NbVCo3 in No. 2 by r²SCAN => energy above the hull (EAH) 82 meV/atom, E_coh 5.09 eV per atom, N(E_F) 0.90 per eV per atom, γ_bare 10.60 mJ/(mol K²), density 8.48 g cm⁻³
Sr4Y2Cu4Fe2O15 in No. 69 by r²SCAN+U => energy above the hull (EAH) 43 meV/atom, N(E_F) 0.08 per eV per atom, γ_bare 5.4 mJ/(mol K²), density 5.74 g cm⁻³